MgHfAs2 (R-3m) by PBEsol => cell volume V (hexagonal axes, Z = 3) 240.6 Å³, volume per atom 20.05 Å³